rhombohedral Ir3La [R-3m] by revTPSS → total magnetization per formula unit 0.00 μB
monoclinic HfS2Se2V [C2/m] by HISS (remark: another spin order may be lower) → magnetic moment 1.15 μB per formula unit
rhombohedral AlFe4Si3 [R3] by r²SCAN → total spin moment 5.46 μB/formula unit
trigonal CuKO4Rh2 [P-3m1] by r2SCAN+U → magnetic moment per formula unit 0.00 μB
tetragonal Co6MnPt [P4/mmm] by r²SCAN (remark: doubtful; another spin order may be lower) → net magnetic moment 3.58 μB per formula unit
tetragonal O4TaTi [I41/a] by r2SCAN+U → net magnetic moment 0.00 μB per formula unit
monoclinic CoNi4Rh2Ru5 [Cm] by r2SCAN+rVV10 (remark: another spin order may be lower) → total spin moment per formula unit 6.52 μB
monoclinic FO3SV [P21/c] by r²SCAN (remark: another spin order may be lower) → total magnetization per formula unit 2.00 μB
tetragonal MgNi3 [I4/mmm] by TM → total magnetization per formula unit 1.30 μB
Li4CuNi3O8 [C2/m] by r2SCAN+U → total magnetic moment 1.00 μB/formula unit
tetragonal CsHfO3Tl [I4mm] by r²SCAN → total magnetic moment per formula unit 0.00 μB
hexagonal GaMnPt [P63/mmc] by GGA-PBE (remark: in its own antiferromagnetic order) → magnetic moment per formula unit 0.00 μB
monoclinic AsSe2 [C2] by vdW-DF-cx → net moment per formula unit 0.00 μB
cubic BaInO6SbSr [F-43m] by r²SCAN → total magnetic moment 0.00 μB per formula unit
trigonal NiTe2V [P-3m1] by r²SCAN → net magnetic moment 0.00 μB/formula unit
orthorhombic Mn2P2PtRu [Pmn21] by r²SCAN (remark: another spin order may be lower) → total magnetic moment 6.45 μB per formula unit
orthorhombic yttrium indium oxide [Pnma] by r2SCANh → total spin moment 0.00 μB per formula unit
monoclinic AgBiBr4 [P2/m] by r2SCAN+rVV10 → magnetic moment per formula unit 0.00 μB
tetragonal potassium nickel trifluoride [I4/mcm] by vdW-DF-C09 (remark: not the ground state) → total spin moment 2.00 μB per formula unit
monoclinic KNaNiP [P21/m] by r2SCAN+rVV10 (remark: the magnetic order is undecided) → net magnetic moment 0.00 μB/formula unit
triclinic C2MnN2S2 [P-1] by MN15 → total magnetization per formula unit 0.00 μB
hexagonal AgGeYb [P-62m] by optB86b-vdW → total magnetic moment 0.00 μB per formula unit
LiSmAu2P2 [P-3m1] by BEEF-vdW (remark: another spin order may be lower) → net magnetic moment 5.40 μB/formula unit
rhombohedral FeKO6Y2 [R-3] by GGA-PBEsol (remark: another spin order may be lower) → total spin moment 3.0 μB per formula unit